Computed values

Ba8Ca3O24SrW4 (P-1, triclinic) was studied in r²SCAN, where its EFG V_zz (Sr) equals 1.69 ×10²¹ V/m², its EFG asymmetry parameter η at the Sr site equals 0.60, its unsigned quadrupole coupling constant (QCC) of Sr equals 12.5 MHz and its highest NQR transition frequency for Sr equals 2.02 MHz. Within r²SCAN, the Y-Mg-Ag-Au compound Y3Mg3Ag2Au (P-62m, hexagonal) is found to have an EFG V_zz (Y) of 1.44 ×10²¹ V/m², an EFG asymmetry parameter η at the Y site of 0.84, an EFG V_zz (Mg) of 0.32 ×10²¹ V/m², an EFG asymmetry parameter η at the Mg site of 0.61, an unsigned quadrupole coupling constant (QCC) of Mg of 1.54 MHz and a highest NQR transition frequency for Mg of 0.433 MHz. Within r2SCAN+rVV10, the rubidium sodium mercury iodide RbNaHg2I6 (R3, rhombohedral) is found to have an EFG V_zz (Rb) of 1.57 ×10²¹ V/m², an EFG asymmetry parameter η at the Rb site of 0.00, an unsigned quadrupole coupling constant (QCC) of Rb of 5.05 MHz, a highest NQR transition frequency for Rb of 2.53 MHz, an EFG V_zz (Na) of 0.187 ×10²¹ V/m² and an EFG asymmetry parameter η at the Na site of 0.00. the strontium silver hafnium sulfide Sr2AgHfS5 (Cmc2_1, orthorhombic) was studied in r²SCAN, where its EFG V_zz (Ag) equals -8.28 ×10²¹ V/m², its EFG asymmetry parameter η at the Ag site equals 0.31, its EFG V_zz (Hf) equals -10.1 ×10²¹ V/m², its EFG asymmetry parameter η at the Hf site equals 0.57, its unsigned quadrupole coupling constant (QCC) of Hf equals 819 MHz and its highest NQR transition frequency for Hf equals 170 MHz. Within r²SCAN, the rubidium lutetium oxide RbLuO2 (P6_3/mmc, hexagonal) is found to have an EFG V_zz (Rb) of -14.4 ×10²¹ V/m², an EFG asymmetry parameter η at the Rb site of 0.00, an unsigned quadrupole coupling constant (QCC) of Rb of 46.6 MHz, a highest NQR transition frequency for Rb of 23.3 MHz, an EFG V_zz (Lu) of 19.1 ×10²¹ V/m² and an EFG asymmetry parameter η at the Lu site of 0.00. Within r2SCAN+rVV10, C14H9ClF2O2S (P-1, triclinic) is found to have an EFG V_zz (S) of -1.23 ×10²¹ V/m², an EFG asymmetry parameter η at the S site of 0.15, an unsigned quadrupole coupling constant (QCC) of S of 2.07 MHz, a highest NQR transition frequency for S of 1.04 MHz, an EFG V_zz (Cl) of 35.0 ×10²¹ V/m² and an EFG asymmetry parameter η at the Cl site of 0.12. Within r²SCAN, the silver gold antimonide Ag5Au4Sb (P-1, triclinic) is found to have an EFG V_zz (Sb) of -6.41 ×10²¹ V/m², an EFG asymmetry parameter η at the Sb site of 0.99, an unsigned quadrupole coupling constant (QCC) of Sb of 84.1 MHz and a highest NQR transition frequency for Sb of 22.3 MHz. Within r²SCAN, Sr3Ag4Ge2 (C2/m) is found to have an EFG V_zz (Ge) of -4.96 ×10²¹ V/m², an EFG asymmetry parameter η at the Ge site of 0.64, an unsigned quadrupole coupling constant (QCC) of Ge of 23.5 MHz and a highest NQR transition frequency for Ge of 3.79 MHz. the gallium vanadium sulfide GaV2S4 (Imm2, orthorhombic) was studied in r²SCAN, where its EFG V_zz (Ga) equals -1.70 ×10²¹ V/m², its EFG asymmetry parameter η at the Ga site equals 0.71, its unsigned quadrupole coupling constant (QCC) of Ga equals 7.03 MHz, its highest NQR transition frequency for Ga equals 3.80 MHz, its EFG V_zz (V) equals -4.50 ×10²¹ V/m² and its EFG asymmetry parameter η at the V site equals 0.86. Within r2SCAN+rVV10, K-form Cl8N4P4 is found to have an EFG V_zz (P) of -5.65 ×10²¹ V/m², an EFG asymmetry parameter η at the P site of 0.88, an EFG V_zz (N) of 6.25 ×10²¹ V/m², an EFG asymmetry parameter η at the N site of 0.31, an unsigned quadrupole coupling constant (QCC) of N of 3.09 MHz and a highest NQR transition frequency for N of 2.56 MHz. Within r2SCAN+U, the lanthanum chromium titanium oxide LaCrTiO6 (P-31c, trigonal) is found to have an EFG V_zz (La) of -6.48 ×10²¹ V/m², an EFG asymmetry parameter η at the La site of 0.00, an unsigned quadrupole coupling constant (QCC) of La of 32.3 MHz, a highest NQR transition frequency for La of 6.92 MHz, an EFG V_zz (Cr) of -11.5 ×10²¹ V/m² and an EFG asymmetry parameter η at the Cr site of 0.00. CeNiGe2 (Cmcm) was studied in r²SCAN, where its EFG V_zz (Ni) equals -1.24 ×10²¹ V/m², its EFG asymmetry parameter η at the Ni site equals 0.92, its unsigned quadrupole coupling constant (QCC) of Ni equals 4.85 MHz and its highest NQR transition frequency for Ni equals 2.75 MHz.